First-principles data

formula & symmetry & method & remark & result \\
\hline
akimotoite (MgSiO$_3$) & - & r2SCAN meta-GGA & - & conventional cell volume (hexagonal axes, 30 atoms) 262.8 Å³ \\
MoRhCoCu & F$\bar{4}$3m, No. 216 & r2SCAN-L & not the ground state & conventional cell volume 211.7 Å³; number of formula units Z 4; volume per atom 13.23 Å³ \\
ordered Hf$_{0.5}$Zr$_{0.5}$S$_2$ & P$\bar{3}$m1, No. 164 & PBE+D3(BJ) & - & conventional cell volume 259.8 Å³; number of atoms in the cell 12 \\
NbPt$_2$Cu & P4/mmm, No. 123 & HISS & - & conventional cell volume 59.22 Å³; number of atoms in the cell 4 \\
NbWTiC$_3$ & Amm2, No. 38 & DFT (PBEsol) & - & conventional cell volume (12 atoms) 128.6 Å³ \\
BiInS2 & P21/m & HSE06 hybrid DFT & - & conventional cell volume 212.0 Å³; number of atoms in the cell 8 \\
ordered In$_{0.4}$Al$_{0.6}$Sb & I$\bar{4}$m2, No. 119 & r2SCAN meta-GGA & - & conventional cell volume (20 atoms) 633.4 Å³; volume per atom 31.67 Å³ \\
YGa$_3$N$_4$ & I$\bar{4}$2m, No. 121 & DFT-LDA & - & conventional cell volume 201.4 Å³; number of formula units Z 2 \\
Heusler MnPd$_2$Ge & - & optPBE-vdW & - & conventional cell volume 243.5 Å³; number of atoms in the cell 16; volume per atom 15.22 Å³ \\
As2S3 & P21/m & PET-MAD-S 1.6+D3(BJ) (machine-learned potential) & - & conventional cell volume (10 atoms) 221.7 Å³ \\
NdOI & P4/nmm, No. 129 & PET-OMat-S+D3(BJ) (machine-learned potential) & - & conventional cell volume (Z = 2) 149.7 Å³ \\
In$_4$Ga$_3$P$_5$As$_2$ & R3m, No. 160 & PET-OMAD-S (machine-learned potential) & - & conventional cell volume (hexagonal axes, 42 atoms) 1004 Å³ \\
Ga$_2$AlAs$_3$ & P3m1, No. 156 & DFT (PBE) & - & conventional cell volume 143.1 Å³; number of formula units Z 1 \\
Zr$_4$Tc & I4/m, No. 87 & r2SCAN meta-GGA & - & conventional cell volume (Z = 2) 210.8 Å³ \\
HfTiC$_2$ & Pmmn, No. 59 & DFT (PBE) & - & conventional cell volume 91.07 Å³; number of formula units Z 2; volume per atom 11.38 Å³ \\
AlNbCN & P4/mmm, No. 123 & DFT (PBEsol) & - & conventional cell volume (4 atoms) 40.13 Å³ \\
RaAgAuGeS4 & P21 & r2SCAN meta-GGA & - & conventional cell volume 409.9 Å³; number of formula units Z 2 \\
Ti$_2$NbC & C2/m, No. 12 & HISS & - & conventional cell volume 112.7 Å³; number of formula units Z 2; volume per atom 14.09 Å³ \\
GaAl$_3$N$_2$P$_2$ & P3m1, No. 156 & HISS & - & conventional cell volume 120.4 Å³; number of formula units Z 1; volume per atom 15.06 Å³ \\
YScIn$_2$N$_4$ & I$\bar{4}$m2, No. 119 & r2SCAN meta-GGA & - & conventional cell volume 207.0 Å³; number of formula units Z 2 \\
wurtzite ZnTe & P63mc & PBEsol+D3(BJ) & - & conventional cell volume 108.0 Å³; number of atoms in the cell 4; volume per atom 27.00 Å³ \\
Y$_5$Sn$_3$ & P6$_3$/mcm, No. 193 & PBE0 & - & conventional cell volume (Z = 2) 454.7 Å³ \\
Bi6O8S & C2/m & HSE06 hybrid DFT & - & conventional cell volume (30 atoms) 596.7 Å³ \\
ScAgP$_2$Se$_6$ & P$\bar{3}$1c, No. 163 & rVV10 & - & conventional cell volume (20 atoms) 497.9 Å³ \\